{"formula": "GaBa2Se", "sg": "Cmcm", "case": "+4.5% shear, axes [100] and [001]", "xc": "mBEEF", "density of states within about 0.2 eV of the Fermi level [states/eV per atom]": 0.574}
{"formula": "VHf2S6", "sg": "R-3", "case": "P = 1 GPa", "xc": "vdW-DF2", "remark": "doubtful", "density of states within about 0.2 eV of the Fermi level [states/eV per atom]": 0.509}
{"formula": "Zr2HfPdSi4", "sg": "Pm", "case": "+1.2% uniaxial strain along [100]", "xc": "r²SCAN", "density of states within about 0.2 eV of the Fermi level [states/eV per atom]": 0.463, "energy relative to the unstrained cell [meV/atom]": 1.008, "uniaxial stress, positive in tension [GPa]": 0.748}
{"formula": "TaZrSe2Te2", "sg": "P-3m1", "case": "P = 1.5 GPa", "xc": "optB86b-vdW", "density of states within about 0.2 eV of the Fermi level [states/eV per atom]": 0.487}
{"formula": "RhHf3", "sg": "Cmcm", "xc": "HSE06", "density of states within about 0.2 eV of the Fermi level [states/eV per atom]": 0.642, "shear modulus (Hill average) [GPa]": 35.35, "Young's modulus (Hill average) [GPa]": 97.49, "Poisson's ratio (Hill average)": 0.379, "longitudinal speed of sound in a polycrystal [km/s]": 3.703, "transverse speed of sound in a polycrystal [km/s]": 1.634}
{"formula": "Zn2Co3Nb2", "sg": "R-3m", "xc": "HSE06", "density of states within about 0.2 eV of the Fermi level [states/eV per atom]": 0.361, "spin polarisation near the Fermi level [%]": 2.36, "largest spin moment on one atom [μB]": 1.793}
{"formula": "Nb2Zr3C4", "sg": "C2/m", "case": "same cell size and shape as Ti3Nb2C4", "xc": "r²SCAN", "density of states within about 0.2 eV of the Fermi level [states/eV per atom]": 0.285}
{"formula": "CrLi2NaO4", "sg": "I-42m", "xc": "WC", "density of states within about 0.2 eV of the Fermi level [states/eV per atom]": 0.514, "spin polarisation near the Fermi level [%]": 100, "largest spin moment on one atom [μB]": 0.915}
{"formula": "SnZr4C2Sb", "sg": "P-6m2", "case": "P = 3 GPa", "xc": "GGA-PBEsol", "density of states within about 0.2 eV of the Fermi level [states/eV per atom]": 0.455}
{"formula": "Y2SiS", "sg": "I41/amd", "xc": "LDA", "density of states within about 0.2 eV of the Fermi level [states/eV per atom]": 0.258}
{"formula": "Ga2Au2CaSr", "sg": "P-3m1", "xc": "AM05", "density of states within about 0.2 eV of the Fermi level [states/eV per atom]": 0.560}
{"formula": "Ir7V", "sg": "Fm-3m", "xc": "r²SCAN", "density of states within about 0.2 eV of the Fermi level [states/eV per atom]": 0.724}